DFT results

| Formula | Space group | System | Functional | Remark | Result |
|---|---|---|---|---|---|
| SrMgGe | Pnma | germanium-site nitrogen | r²SCAN with HSE06 band edges | - | E(+/0) - E_VBM 0.16 eV; E_CBM - E(+/0) 0.24 eV |
| rutile GeO2 | P42/mnm | As on Ge's site next to a vacancy of O | HSE06 hybrid DFT | - | E(3+/+) - E_VBM 1.50 eV; E_CBM - E(3+/+) 2.24 eV; E(+/-) - E_VBM 3.63 eV; E_CBM - E(+/-) 0.11 eV |
| SrHfSi3O9 | P-6c2 | oxygen-site fluorine, site 12l at 0.09 0.39 0.12 | r²SCAN with HSE06 band edges | - | E(+/-) - E_VBM 5.15 eV; E_CBM - E(+/-) 1.39 eV |
| BaZn2(PO4)2 | P21/c | barium-site potassium | DD-RSH-CAM | further charges may be stable | E(0/-) - E_VBM 2.55 eV; E_CBM - E(0/-) 6.35 eV |